First-principles data

tetragonal Y5Rh15B4 (P4/mmm, tetragonal) by r²SCAN => total magnetization 0.95 μB per formula unit
trigonal Cu3Mn3BiSb2 (P3m1, trigonal) by GGA-PBE (remark: another spin order may be lower) => net magnetic moment 13.00 μB/formula unit
tetragonal LiLa2Ni2 (P4/mbm, tetragonal) by GGA-PBE => magnetic moment 0.00 μB per formula unit
tetragonal Hf5Fe4Ga (P4/mmm, tetragonal) by GGA-PBEsol (remark: another spin order may be lower) => total spin moment per formula unit 1.03 μB
trigonal Rb3KOs2O8 (P-3m1, trigonal) by r²SCAN => net moment 0.00 μB/formula unit
tetragonal Ti4NiCu (P4/mmm, tetragonal) by r²SCAN => magnetic moment 0.00 μB per formula unit
Cs2NaSmF6 (Fm-3m) by r²SCAN (remark: 4f moments left out) => net magnetic moment 0.00 μB per formula unit
NiBTe3 (P-31c) by r2SCAN+rVV10 => total spin moment per formula unit 0.00 μB
monoclinic Al2RuFeO6 (C2/m, monoclinic) by GGA-PBEsol (remark: another spin order may be lower) => magnetic moment per formula unit 2.73 μB
trigonal NiCu2Zn3 (P-3m1, trigonal) by r²SCAN => total spin moment 0.00 μB/formula unit
cubic Cs2NaIrF6 (Fm-3m, cubic) by r2SCAN+rVV10 => net magnetic moment 0.00 μB/formula unit
orthorhombic TiCrB3 (Cmcm, orthorhombic) by GGA-PBE => total magnetic moment 0.00 μB per formula unit
orthorhombic BaSrCaFeO5 (Imm2, orthorhombic) by WC (remark: doubtful: the k-mesh, or the interpolation on it, may be too coarse; another spin order may be lower) => total magnetic moment 2.75 μB per formula unit
Mg2ZrCr (C2/m) by r²SCAN => magnetic moment 2.23 μB/formula unit
monoclinic Cr9Ir (C2/m, monoclinic) by GGA-PBEsol (remark: doubtful; another spin order may be lower) => total spin moment 1.77 μB per formula unit
alpha-GaO(OH) (Pnma) by r²SCAN => magnetic moment 0.00 μB per formula unit
orthorhombic NbCo2Ni (Pmm2, orthorhombic) by GGA-PBEsol (remark: another spin order may be lower) => total spin moment per formula unit 2.29 μB
alpha-Ag3VO4 by HSE => magnetic moment 0.00 μB per formula unit
CoGeAs (P21/c) by r²SCAN (remark: the magnetic order is undecided) => magnetic moment 0.00 μB per formula unit
rhombohedral Fe3TeO6 (R3, rhombohedral) by r²SCAN (remark: another spin order may be lower) => net magnetic moment 4.23 μB per formula unit
LiCrSiO4 (Cmcm) by r2SCAN+U => net moment 0.00 μB/formula unit
CoCuInAl (P4mm) by GGA-PBE (remark: another spin order may be lower) => magnetic moment 0.58 μB per formula unit
rhombohedral La2Co2As (R-3m, rhombohedral) by GGA-PBE => net moment 0.00 μB/formula unit
orthorhombic ThN2H2 (Pnma, orthorhombic) by r2SCAN+rVV10 => total spin moment per formula unit 0.00 μB
Fe4Pt5Ni (P4/mmm) by HISS (remark: doubtful: the cells may be in different spin or electronic states, so their differences needn't come from the stated change) => total magnetization 15.92 μB per formula unit
cubic Hf2FeIr (Fm-3m, cubic) by SCAN+rVV10 => net moment per formula unit 1.06 μB
Sc6Hf2N7 (P-1) by r²SCAN => total spin moment 0.00 μB per formula unit
cubic CuGa2 (Fm-3m, cubic) by r²SCAN => magnetic moment 0.00 μB per formula unit
trigonal Be4UN4 (P-3m1, trigonal) by r²SCAN (remark: the magnetic order is undecided) => magnetic moment 0.73 μB per formula unit
tetragonal Lu2SiO4(SO4) (I-4m2, tetragonal) by r²SCAN => total spin moment 0.00 μB per formula unit
TaS2 (P-6c2) by r2SCAN+rVV10 (remark: the magnetic order is undecided) => magnetic moment per formula unit 0.00 μB
cubic BaSc2F8 (Fm-3m, cubic) by LDA => magnetic moment 0.00 μB/formula unit